- WCo<sub>3</sub>Ni<sub>2</sub> in P-62m: r²SCAN cell volume (Z = 1) 68.34 Å³
- InGaBi2 in P-4m2: GGA-PBE unit-cell volume 147.3 Å³, number of atoms in the cell 4
- HfZr<sub>2</sub>CN<sub>2</sub> in Imm2: GGA-PBEsol unit cell volume 143.5 Å³, number of formula units Z 2
- TiS<sub>3</sub> in P2<sub>1</sub>/m: SCAN+rVV10 unit cell volume (Z = 2) 147.8 Å³
- RbMnCl<sub>3</sub> in P4/mbm: r²SCAN (remark: not the ground state) volume of the conventional unit cell (Z = 2) 257.7 Å³, volume per atom 25.77 Å³
- Mg<sub>3</sub>NiPt<sub>2</sub>Sn<sub>3</sub> in I-4m2: LDA volume of the conventional unit cell (Z = 2) 347.4 Å³
- AlSbO<sub>4</sub> in P2/c: HSE unit cell volume (Z = 2) 119.3 Å³, volume per atom 9.939 Å³
- Bi<sub>2</sub>TiO<sub>5</sub> in I4mm: r²SCAN+rVV10 unit cell volume (16 atoms) 268.2 Å³, volume per atom 16.76 Å³
- α-PbO2-type SnO<sub>2</sub>: r²SCAN unit cell volume 142.3 Å³, number of atoms in the cell 12
- VMo<sub>7</sub> in P4/mmm: SOGGA11 unit cell volume (8 atoms) 122.6 Å³
- La<sub>4</sub>ZrSi<sub>2</sub>O<sub>12</sub> in R-3: r²SCAN cell volume V (hexagonal axes, Z = 3) 674.0 Å³, volume per atom 11.83 Å³
- Sr<sub>2</sub>ZrSnO<sub>6</sub> in P4/mmm: PW91 cell volume 143.1 Å³, number of atoms in the cell 10
- HfSi<sub>3</sub>O<sub>8</sub> in P3m1: GGA-PBEsol unit cell volume 237.5 Å³, number of atoms in the cell 12
- Ba(IO<sub>3</sub>)<sub>2</sub>·H<sub>2</sub>O in C2/c: GGA-PBE unit cell volume (48 atoms) 763.7 Å³, volume per atom 15.91 Å³
- Ti<sub>4</sub>CN<sub>3</sub> in Amm2: HSE volume of the conventional unit cell 157.8 Å³, number of formula units Z 2
- Mg<sub>2</sub>Zn<sub>3</sub>S<sub>4</sub>Se in R3m: HSE cell volume V (hexagonal axes) 650.8 Å³, number of formula units Z 3
- γ-CuTi-type TiAg: r²SCAN unit cell volume (Z = 2) 68.66 Å³
- Nb<sub>2</sub>VW in P4/mmm: HSE12s unit cell volume 64.40 Å³, number of atoms in the cell 4, volume per atom 16.10 Å³
- Nb3S4 in P63/m: vdW-DF conventional cell volume (Z = 2) 284.4 Å³, volume per atom 20.31 Å³
- Cd2HgZnSeS3 in Pmm2: MACE-MPA-0 (machine-learned potential) cell volume V 206.2 Å³, number of atoms in the cell 8
- TiPt<sub>3</sub>S<sub>3</sub>TeSe<sub>4</sub> in Cm: r²SCAN+D3(BJ) unit-cell volume (Z = 2) 512.0 Å³
- Mg<sub>2</sub>CdZn<sub>2</sub>Se<sub>5</sub> in I-4m2: LDA cell volume 489.9 Å³, number of formula units Z 2, volume per atom 24.50 Å³
- PdHg in P2<sub>1</sub>3: r²SCAN volume of the unit cell 145.2 Å³, number of atoms in the cell 8
- MoRu3Ni2 in Amm2: GGA-PBEsol volume of the unit cell (Z = 2) 153.2 Å³
- CsTh<sub>2</sub>Te<sub>2</sub>S in P-3m1: r²SCAN conventional cell volume 204.1 Å³, number of atoms in the cell 6
- Mn2Fe4CoNi4Pd in Pmm2: PET-OMat-S (machine-learned potential) cell volume V 137.4 Å³, number of formula units Z 1
- NiP<sub>2</sub>O<sub>7</sub> in C2: r²SCAN+U conventional cell volume (Z = 2) 233.8 Å³
- W<sub>2</sub>Mo in Cmcm: EAM (force field) unit-cell volume 190.7 Å³, number of formula units Z 4, volume per atom 15.89 Å³
- BaScB<sub>2</sub>O<sub>6</sub> in R-3: SevenNet-0 (machine-learned potential) conventional cell volume (hexagonal axes, 30 atoms) 409.0 Å³
- VTc in Pm-3m: r²SCAN volume of the conventional unit cell (2 atoms) 27.18 Å³, volume per atom 13.59 Å³
- Mg<sub>2</sub>TiIn<sub>4</sub> in Cmmm: GGA-PBEsol unit cell volume 301.8 Å³, number of atoms in the cell 14
- In<sub>4</sub>PAs<sub>2</sub>Sb in Pm: GGA-PBE unit cell volume 243.2 Å³, number of atoms in the cell 8